Simulation summary

CoPd2PtTe6 [R-3], at 1.5 GPa; DFT-PBEsol; mean density of states in a window of roughly ±0.2 eV centred on E_F 0.473 states/eV per atom
HfZrAsP [P-3m1, no. 164], (11-20) surface plane, slab thickness = 5.5 Å; DFT-PBEsol; mean density of states in a window of roughly ±0.2 eV centred on E_F 0.420 states/eV per atom
MnRh [Pm-3m, no. 221]; vdW-DF-cx+SOC; mean density of states in a window of roughly ±0.2 eV centred on E_F 0.813 states/eV per atom; largest on-site spin moment 3.418 Bohr magnetons; maximum on-site orbital magnetic moment (absolute value) 0.026 Bohr magnetons; vs experimental value: MnRh (tetragonal CuAu (L1_0) type, P4/mmm): ordered moment 2.3 μB (for Mn, 77 K, neutron diffraction)
PuGe3 [Pm-3m, no. 221]; DFT-r2SCAN (remark: not the ground state; doubtful); mean density of states in a window of roughly ±0.2 eV centred on E_F 0.836 states/eV per atom; VRH shear modulus G 35.87 GPa; Young's modulus E in the Hill approximation 93.79 GPa; C11 119.3 GPa; C12 62.16 GPa; C44 41.74 GPa
L21 MnCo2Al, biaxially strained by +1.5% in the (001) plane; DFT-r2SCAN; mean density of states in a window of roughly ±0.2 eV centred on E_F 0.732 states/eV per atom; average v_F 2.491 10⁵ m/s; spin polarization near the Fermi level -17.42 %; largest on-site spin moment 3.152 Bohr magnetons
BaSrGa2Al2 [P4mm, no. 99]; DFT-HSE06 (remark: doubtful); mean density of states in a window of roughly ±0.2 eV centred on E_F 0.136 states/eV per atom
TiNbN [P4/nmm, no. 129]; rSCAN; mean density of states in a window of roughly ±0.2 eV centred on E_F 0.422 states/eV per atom
Hf3PO [Cmcm, no. 63], in the Hf3PN lattice; optB88-vdW; mean density of states in a window of roughly ±0.2 eV centred on E_F 0.534 states/eV per atom
TaMoN [Cm, no. 8], (010) surface plane, slab thickness = 7.3 Å; MVS; mean density of states in a window of roughly ±0.2 eV centred on E_F 0.540 states/eV per atom
BaCu2Al [R-3m], (10-10) surface, 7.4 Å film; DFT (LDA) (remark: doubtful); mean density of states in a window of roughly ±0.2 eV centred on E_F 0.530 states/eV per atom
TiPtCo2Si4 [Pm, no. 6]; DFT-r2SCAN; mean density of states in a window of roughly ±0.2 eV centred on E_F 0.506 states/eV per atom
LaPdSn [P63/mmc, no. 194]; DFT-PBEsol; mean density of states in a window of roughly ±0.2 eV centred on E_F 0.618 states/eV per atom; VRH shear modulus G 31.19 GPa; Young's modulus E in the Hill approximation 82.36 GPa; Hill-averaged Poisson ratio 0.320; v_L (polycrystal) 3.739 km s⁻¹; aggregate shear-wave velocity V_S 1.923 km s⁻¹